Simulation summary

K2UCl6 (P-1) by r2SCAN+U -> molar heat capacity at constant volume at 50 K 105.3 J/(mol K), molar heat capacity at constant volume at 100 K 167.4 J/(mol K), molar heat capacity at constant volume at 200 K 205.2 J/(mol K), molar heat capacity at constant volume at 298 K 215.1 J/(mol K), molar heat capacity at constant volume at 600 K 222.3 J/(mol K), molar heat capacity at constant volume at 1000 K 223.2 J/(mol K)
cubic dysprosium titanium oxide (Dy<sub>2</sub>Ti<sub>2</sub>O<sub>7</sub>) (Fd-3m) by r²SCAN -> molar heat capacity at constant volume at 50 K 43 J/(mol K), molar heat capacity at constant volume at 100 K 92 J/(mol K), molar heat capacity at constant volume at 200 K 172 J/(mol K), molar heat capacity at constant volume at 298 K 213 J/(mol K), molar heat capacity at constant volume at 600 K 255 J/(mol K), molar heat capacity at constant volume at 1000 K 267 J/(mol K)
monoclinic C<sub>7</sub>H<sub>7</sub>MnN<sub>7</sub>O (Cc) by r2SCAN+rVV10 -> molar heat capacity at constant volume at 50 K 60 J/(mol K), molar heat capacity at constant volume at 100 K 126 J/(mol K), molar heat capacity at constant volume at 200 K 202 J/(mol K), molar heat capacity at constant volume at 298 K 260 J/(mol K), molar heat capacity at constant volume at 600 K 384 J/(mol K), molar heat capacity at constant volume at 1000 K 465 J/(mol K)
orthorhombic cadmium zinc cobalt fluoride (CdZnCo<sub>2</sub>F<sub>8</sub>) (Cmmm) by r2SCAN+U -> molar heat capacity at constant volume at 50 K 54 J/(mol K), molar heat capacity at constant volume at 100 K 133 J/(mol K), molar heat capacity at constant volume at 200 K 224 J/(mol K), molar heat capacity at constant volume at 298 K 259 J/(mol K), molar heat capacity at constant volume at 600 K 288 J/(mol K), molar heat capacity at constant volume at 1000 K 295 J/(mol K)
rhombohedral rubidium neodymium selenide (RbNdSe<sub>2</sub>) (R-3m) by r2SCAN+rVV10 -> molar heat capacity at constant volume at 50 K 48.4 J/(mol K), molar heat capacity at constant volume at 100 K 80.4 J/(mol K), molar heat capacity at constant volume at 200 K 94.4 J/(mol K), molar heat capacity at constant volume at 298 K 97.2 J/(mol K), molar heat capacity at constant volume at 600 K 99.2 J/(mol K), molar heat capacity at constant volume at 1000 K 99.6 J/(mol K)
triclinic CrB<sub>6</sub>H<sub>16</sub> (P-1) by r2SCAN+rVV10 -> molar heat capacity at constant volume at 50 K 37 J/(mol K), molar heat capacity at constant volume at 100 K 76 J/(mol K), molar heat capacity at constant volume at 200 K 140 J/(mol K), molar heat capacity at constant volume at 298 K 202 J/(mol K), molar heat capacity at constant volume at 600 K 347 J/(mol K), molar heat capacity at constant volume at 1000 K 448 J/(mol K)
tetragonal Sr<sub>2</sub>NiSbO<sub>6</sub> (I4/m) by r2SCAN+U -> molar heat capacity at constant volume at 50 K 32 J/(mol K), molar heat capacity at constant volume at 100 K 92 J/(mol K), molar heat capacity at constant volume at 200 K 167 J/(mol K), molar heat capacity at constant volume at 298 K 202 J/(mol K), molar heat capacity at constant volume at 600 K 235 J/(mol K), molar heat capacity at constant volume at 1000 K 244 J/(mol K)
hexagonal Mo-Ru compound MoRu<sub>7</sub> (P-6m2) by r²SCAN -> molar heat capacity at constant volume at 50 K 29.6 J/(mol K), molar heat capacity at constant volume at 100 K 109.6 J/(mol K), molar heat capacity at constant volume at 200 K 169.6 J/(mol K), molar heat capacity at constant volume at 298 K 184.8 J/(mol K), molar heat capacity at constant volume at 600 K 196.0 J/(mol K), molar heat capacity at constant volume at 1000 K 198.4 J/(mol K)
LaTaO4 (C2/c) by r²SCAN -> molar heat capacity at constant volume at 50 K 21.6 J/(mol K), molar heat capacity at constant volume at 100 K 54.0 J/(mol K), molar heat capacity at constant volume at 200 K 94.8 J/(mol K), molar heat capacity at constant volume at 298 K 116.4 J/(mol K), molar heat capacity at constant volume at 600 K 139.2 J/(mol K), molar heat capacity at constant volume at 1000 K 145.8 J/(mol K)
tetragonal barium strontium fluoride (Ba<sub>3</sub>SrF<sub>8</sub>) (I4/mmm) by r²SCAN -> molar heat capacity at constant volume at 50 K 67 J/(mol K), molar heat capacity at constant volume at 100 K 170 J/(mol K), molar heat capacity at constant volume at 200 K 253 J/(mol K), molar heat capacity at constant volume at 298 K 277 J/(mol K), molar heat capacity at constant volume at 600 K 294 J/(mol K), molar heat capacity at constant volume at 1000 K 298 J/(mol K)
C6H4CuN5 (P-1) by r2SCAN+rVV10 -> molar heat capacity at constant volume at 50 K 32 J/(mol K), molar heat capacity at constant volume at 100 K 70 J/(mol K), molar heat capacity at constant volume at 200 K 118 J/(mol K), molar heat capacity at constant volume at 298 K 162 J/(mol K), molar heat capacity at constant volume at 600 K 266 J/(mol K), molar heat capacity at constant volume at 1000 K 328 J/(mol K)
NbSbO4 (Pna21) by r²SCAN -> molar heat capacity at constant volume at 50 K 20.4 J/(mol K), molar heat capacity at constant volume at 100 K 51.6 J/(mol K), molar heat capacity at constant volume at 200 K 94.2 J/(mol K), molar heat capacity at constant volume at 298 K 116.4 J/(mol K), molar heat capacity at constant volume at 600 K 139.2 J/(mol K), molar heat capacity at constant volume at 1000 K 145.8 J/(mol K)
cubic yttrium bismuth fluoride (YBiF<sub>6</sub>) (Fm-3m) by r²SCAN -> molar heat capacity at constant volume at 50 K 72.0 J/(mol K), molar heat capacity at constant volume at 100 K 121.6 J/(mol K), molar heat capacity at constant volume at 200 K 163.2 J/(mol K), molar heat capacity at constant volume at 298 K 180.0 J/(mol K), molar heat capacity at constant volume at 600 K 193.6 J/(mol K), molar heat capacity at constant volume at 1000 K 197.6 J/(mol K)
orthorhombic Ba-Sr-Sn compound BaSrSn (Pnma) by r²SCAN -> molar heat capacity at constant volume at 50 K 48.0 J/(mol K), molar heat capacity at constant volume at 100 K 66.0 J/(mol K), molar heat capacity at constant volume at 200 K 72.6 J/(mol K), molar heat capacity at constant volume at 298 K 73.8 J/(mol K), molar heat capacity at constant volume at 600 K 74.7 J/(mol K), molar heat capacity at constant volume at 1000 K 74.7 J/(mol K)
SrMg2Pd (Cmcm) by r²SCAN -> molar heat capacity at constant volume at 50 K 37.6 J/(mol K), molar heat capacity at constant volume at 100 K 70.4 J/(mol K), molar heat capacity at constant volume at 200 K 90.4 J/(mol K), molar heat capacity at constant volume at 298 K 95.2 J/(mol K), molar heat capacity at constant volume at 600 K 98.8 J/(mol K), molar heat capacity at constant volume at 1000 K 99.2 J/(mol K)
orthorhombic copper scandium sulfide (CuScS<sub>2</sub>) (Pnma) by r²SCAN -> molar heat capacity at constant volume at 50 K 22.8 J/(mol K), molar heat capacity at constant volume at 100 K 52.8 J/(mol K), molar heat capacity at constant volume at 200 K 81.6 J/(mol K), molar heat capacity at constant volume at 298 K 90.8 J/(mol K), molar heat capacity at constant volume at 600 K 97.6 J/(mol K), molar heat capacity at constant volume at 1000 K 98.8 J/(mol K)